At the r2SCAN level, NpHf4C5 (I4/mmm) shows a volume of the unit cell of 261.0 Å³ and a number of atoms in the cell of 20.